- URh₂O₆ (No. 162): r²SCAN+U mass density 8.55 g cm⁻³, energy relative to competing phases 49 meV/atom
- Ag₃SCl (No. 146): r²SCAN+rVV10 energy relative to competing phases 27 meV/atom